Calculated properties

* SnSbTe [#164]: r2SCAN meta-GGA cell volume V 202.9 Å³, number of formula units Z 2, volume per atom 33.81 Å³